At the DFT-r2SCAN level, a neutral antimony antisite on the phosphorus site in GaB4P4Sb [I-4] (simulation box of 30 atoms) shows a calculated widest gap near the Fermi level of 1.089 eV and a calculated gap between filled and empty levels of 1.089 eV.
According to vdW-DF2, SnSc4Se7 [P-3m1] has a calculated smallest direct gap of 1.368 eV.
At the DFT-r2SCAN level, La4NiIn [C2/c] shows a mean Bader charge (La) of 0.76 e, a mean Bader charge (Ni) of -1.37 e and a mean Bader charge (In) of -1.65 e.
At the DFT-HSE06 level, EuBiW2O9 [Pnma] (with r2SCAN cell and atomic positions) shows a calculated band gap of 2.8 eV.
According to DFT-r2SCAN, SrMg6Ag4 [P-6m2] (remark: metallic, and in good metals electrons carry most of the heat) has a bulk over shear modulus of 3.11, a longitudinal sound speed of 3.96 km/s, a transverse sound speed of 1.88 km/s, a mean sound speed of 2.11 km/s, a Debye temperature of 224 K and a minimum lattice thermal conductivity of 0.54 W/(m K).
At the r2SCAN+U level, Y2Mo2O7 [I4_1/a] shows a density of 5.86 g/cm³ and an energy above competing phases of -24 meV/atom.
According to DFT-HSE06, K3MnCl5 [I4/mcm] has an elastic constant C44 of 8.88 GPa, a largest spin moment on one atom of 4.457 μB, a Poisson's ratio (Hill average) of 0.280, a longitudinal speed of sound in a polycrystal of 3.241 km/s, a transverse speed of sound in a polycrystal of 1.793 km/s and an elastic Debye temperature of 192.3 K.
According to DFT-r2SCAN, Ta16AgAu [C2/m] has a volume of 18 Å³ per atom.
According to r2SCAN+rVV10 and r2SCAN, Bi2GeSe4 [R3m] has an electron Frohlich coupling of 0.572, an electron polaron binding of 9.6 meV, an electron polaron mass of 0.52 m_e, a hole Frohlich coupling of 0.542, a hole polaron binding of 9.1 meV and a hole polaron mass of 0.51 m_e.
According to DFT-r2SCAN, Ra6Ru3O12Cl2 [P-3m1] has a nearest neighbours (Ru–O) of 1.88 Å, a nearest neighbours (Ra–O) of 2.64 Å and a nearest neighbours (Ra–Cl) of 3.23 Å.
At the BEEF-vdW level, a sheet of Mn2Ga2Se5 (two layers, parallel, Se over Ga) shows a work function of 4.3 eV.
According to DFT-r2SCAN, Sr2Co2P2N [C2/m] has a mean Bader charge (Sr) of 1.41 e, a mean Bader charge (Co) of 0.39 e, a mean Bader charge (P) of -1.10 e and a mean Bader charge (N) of -1.39 e.